Simulation summary

cubic Al₂Hf₃N (P4₁32) was studied in r2SCAN, where its net spin moment (with spin-orbit coupling) equals 0.22 μB per formula unit.
Hf6PdSn (Pm-3) was studied in r2SCAN, where its net spin moment (with spin-orbit coupling) equals 0.65 μB per formula unit.
Within r2SCAN, monoclinic Ag₃Cl₆F₂Pt (C2/m) is found to have a net spin moment (with spin-orbit coupling) of 0.94 μB per formula unit.
triclinic Am₃NbO₇ (P1̄) was studied in r2SCAN, where its net spin moment (with spin-orbit coupling) equals 17.52 μB per formula unit.
Within r2SCAN, Pd14AuAl (Amm2) is found to have a net spin moment (with spin-orbit coupling) of 2.67 μB per formula unit.
tetragonal Au₂InZr₃ (P4/mmm) was studied in r2SCAN, where its net spin moment (with spin-orbit coupling) equals 0.09 μB per formula unit.
Within r2SCAN, orthorhombic Ni₄Pt₄V₃ (Immm) is found to have a net spin moment (with spin-orbit coupling) of 1.36 μB per formula unit.
BiFe2Si2O9 (P1) was studied in r²SCAN+U+rVV10, where its net spin moment (with spin-orbit coupling) equals 1.00 μB per formula unit.
cubic Co₆La₁₂Te (Im3̄) was studied in r2SCAN, where its net spin moment (with spin-orbit coupling) equals 0.73 μB per formula unit.
monoclinic Ca₃N₆TaY₂ (C2/m) was studied in r2SCAN, where its net spin moment (with spin-orbit coupling) equals 0.39 μB per formula unit.
Within r2SCAN, Ti4AuGaC2 (P-6m2) is found to have a net spin moment (with spin-orbit coupling) of 0.36 μB per formula unit.
Within r²SCAN+rVV10, monoclinic Pu₃Rb₂S₆ (C2/m) is found to have a net spin moment (with spin-orbit coupling) of 13.56 μB per formula unit.
Within r2SCAN, cubic Au₃O₁₂Sc₄Sr (Im3̄) is found to have a net spin moment (with spin-orbit coupling) of 0.90 μB per formula unit.
orthorhombic BiGeLa₃ (Cmcm) was studied in r²SCAN+rVV10, where its net spin moment (with spin-orbit coupling) equals 0.98 μB per formula unit.
hexagonal Mo₁₅S₁₉Sn₂ (P6₃/m) was studied in r2SCAN, where its net spin moment (with spin-orbit coupling) equals 1.57 μB per formula unit.
Within r2SCAN, monoclinic Bi₄O₁₄Ta₃ (C2/c) is found to have a net spin moment (with spin-orbit coupling) of 0.97 μB per formula unit.
Within r2SCAN, HfZr5Pd6 (C2/m) is found to have a net spin moment (with spin-orbit coupling) of 0.49 μB per formula unit.
V3O2Te4 (C2/m) was studied in r²SCAN+rVV10, where its net spin moment (with spin-orbit coupling) equals 5.64 μB per formula unit.
Within r2SCAN, Eu3Ir2H12 (P-3m1) is found to have a net spin moment (with spin-orbit coupling) of 20.94 μB per formula unit.
Within r²SCAN+U, monoclinic Nb₉O₂₅W (C2) is found to have a net spin moment (with spin-orbit coupling) of 0.94 μB per formula unit.
orthorhombic LiNiPa₂S₅ (Cmc2₁) was studied in r2SCAN, where its net spin moment (with spin-orbit coupling) equals 1.18 μB per formula unit.
Within r²SCAN+U, Cu9Ta16O48 (Fmmm) is found to have a net spin moment (with spin-orbit coupling) of 6.98 μB per formula unit.
Within r²SCAN+rVV10, La6PtAs2 (P-62m) is found to have a net spin moment (with spin-orbit coupling) of 0.58 μB per formula unit.